Simulation summary

According to r2SCAN, quasi-harmonic to first order, at constant pressure, with the electrons' part, if any, NiAl3 (Pnma) has a C_p(300 K) from r2SCAN of 90.4 J/(mol K).
At the harmonic phonons in HSE06 (as a correction to r2SCAN's) level, beryllium silicate (Be2SiO4) (R-3) shows an upper edge divided by lower edge of the lowest-frequency gap in the HSE06 phonon spectrum (set to 1 without a gap) of 1.02, a vibrational zero-point energy (ZPE) with the HSE06 hybrid functional of 111.6 meV/atom, a vibrational contribution to the entropy at T = 298 K at the HSE06 level of 63.0 J/(mol K) and an isochoric phonon heat capacity at 298 K (harmonic, HSE06 hybrid functional) of 93.8 J/(mol K). Experimentally, Be2SiO4 (R-3) has a standard entropy of 64.5 J/(mol K) (phenakite, 298.15 K) and a heat capacity of 95.2 J/(mol K) (phenacite).
At the PBEsol+DMFT level, the (101) surface of CaCo2Sb2 (I4/mmm) (11.8 Å film) shows a γ of 70.15 mJ/(mol K²).
According to PBEsol+DMFT, the (10-10) facet of Zr₂V₃Ir (P6₃/mmc) (4.4 Å film) has a γ of 33.042 mJ/(mol K²).